Simulation summary

In₅Rh₂Sc₄ [P2/m] by DFT-r2SCAN → electronic DOS at the Fermi energy 0.51 per eV per atom
strontianite (SrCO3) [Pnma] by r2SCAN shifted to the HSE06 gap → direct absorption edge (α = 1 μm⁻¹) 7.36 eV, calculated absorption onset energy minus bandgap 0.91 eV, direct absorption edge (α = 10 μm⁻¹) 8.49 eV, linear absorption coefficient (direct transitions, 589 nm) 0.00 per μm, ideal PCE at 0.5 μm absorber thickness (direct transitions only) 0.0 %